{"formula": "Eu1 Mg5", "sg": "Cmmm", "xc": "HSE06", "remark": "not the ground state", "calculated band gap [eV]": 0.0}
{"formula": "C1 N4 Nb4 Ta1", "sg": "P3m1", "xc": "HSE06", "calculated band gap [eV]": 0.0}
{"formula": "Cr1 Mo2", "sg": "P-3m1", "xc": "HSE06", "calculated band gap [eV]": 0.0}
{"formula": "tetragonal zircon bismuth orthovanadate", "sg": "I4_1/amd", "xc": "RPBE", "calculated band gap [eV]": 2.8}